DFT results

Calculations on Ca2 Ga1 In8 in P4/mmm with r²SCAN yield a resistivity times mean free path along worst axis of 16.5 ×10⁻¹⁶ Ω m².
Calculations on CdAlRhS4 in P4122 with r²SCAN yield an electron mass (in the ab plane) of 0.66 m_e and an electron mass (along c) of 6.5 m_e.
Calculations on Au6 Cs1 Rb3 S5 in P31m with r2SCAN+rVV10 yield an electrons per atom (filled shells, S 3p) of 4.8 and a band centre from the valence band top (filled shells, S 3p) of -2.57 eV.
With r2SCAN+rVV10, we obtain for bilayer Ta2Te (remark: this method failed a lab check: work of separation) a work of separation of 0.526 J/m².
Calculations on P-4m2 InGaAs2(100) [zincblende (110)] on I41/amd ThCl4(101) with r2SCAN+rVV10 yield a work of separation of 0.36 J/m², a shortest distance across of 2.79 Å and an interface dipole of -0.65 eV.
With r²SCAN, we obtain for Na2InCrS4 in P2/m a distance to the next valence band of its spin of 0.02 eV.
Calculations on C1 Sb1 Ti1 Zr1 in P-6m2 with r²SCAN yield a quadrupole coupling size (Ti) of 6.45 MHz, a highest NQR line (Ti) of 1.38 MHz, a field gradient Vzz (C) of 0.17 ×10²¹ V/m² and a field gradient's asymmetry (C) of 0.00.
With r2SCAN+rVV10 and r2SCAN, we obtain for C10H14CdN4O4 in P-1 a mean longitudinal polar phonon of 35 meV.
Calculations on a N interstitial in In4 O9 Sc2 in P-3c1 with r2SCAN, against HSE06's band edges yield a defect's donor level, below the conduction-band bottom of 1.98 eV, a defect's acceptor level, above the valence-band top of 2.71 eV and a defect's deepest level, from the nearer band edge of 1.98 eV.
With PBEsol+DMFT, we obtain for Co4 Ni1 in Immm a theoretical band gap of 0.00 eV.
Calculations on Pb2InI5 in I4/mcm with r2SCAN+rVV10 yield a mean on site force constant (Pb) of 38 N/m, a mean on site force constant (In) of 6 N/m and a mean on site force constant (I) of 40 N/m.
Calculations on La2Cu2Ga3 in Cmcm with r²SCAN yield a permittivity at 633 nm (ε1) of -0.71 and a permittivity at 633 nm (ε2) of 19.
With r²SCAN, we obtain for La2Pd4GaSb3 in P-4m2 a bulk modulus of 103 GPa.
Calculations on a film of Al(100) on K2PtS2(011), coincidence cell 2 with r2SCAN+rVV10 yield a shortest distance across of 2.65 Å and an interface dipole of 2.14 eV.
With r²SCAN, we obtain for Ag1 Hf1 Sc4 in P4/mmm a mean Bader basin volume (Sc) of 18.2 Å³, a mean Bader basin volume (Hf) of 35.5 Å³ and a mean Bader basin volume (Ag) of 28.9 Å³.
With r2SCAN + spin-orbit coupling, we obtain for ScWMn4 in F-43m a magnetic anisotropy constant of 5.46 MJ/m³ and a magnetic anisotropy energy of 0.75 meV per magnetic atom.
With r2SCAN+rVV10, we obtain for Cl4 Ir1 K1 in C2/c a cohesive energy with spin-orbit coupling of 3.39 eV/atom.
With rev-vdW-DF2, we obtain for the Al2 Sn2 Sr3(100) surface in Immm (8.9 Å film) (remark: doubtful: it includes the strain energy of another functional's geometry) a surface energy of 0.88 J/m2.
With r²SCAN, we obtain for Ca2 Cu1 Se3 in P4/nmm a volume of 25.0 Å³/atom.
With r²SCAN, we obtain for F5 Fr3 Na2 in I4/mmm a mean electron mass of 0.39 m_e.
Calculations on P2 Pd1 Sr1 in Cmcm with r²SCAN yield a unscreened plasma energy of free electrons of 4.56 eV, a least unscreened plasma energy over polarisations of 2.53 eV, a lowest plasmon of 15.17 eV, a plasmonic quality −ε1/ε2 at 633 nm of 0.55 and a sunlight absorbed by an opaque piece of 43 %.
With r²SCAN, we obtain for Ba2 Cu1 O8 P2 in C2/m (at 600 K) a lattice thermal conductivity (a) of 1.5 W/(m K), a lattice thermal conductivity (b) of 1.7 W/(m K) and a lattice thermal conductivity (c) of 1.3 W/(m K).
With r2SCAN+U+rVV10, we obtain for CsNiI3 in P63/mmc (at 300 K) a median free path (heat carriers) of 6.5 nm, a median speed (heat carriers) of 1.4 km/s and a median lifetime (heat carriers) of 3.9 ps.
With r2SCAN+rVV10 shifted to the HSE06 gap, we obtain for C6H10N18O2 in P-1 a refractive index at 589 nm (at 42° from c) of 1.54, a refractive index at 589 nm (at 30° from a) of 1.86 and a refractive index at 589 nm (at 32° from b) of 2.05.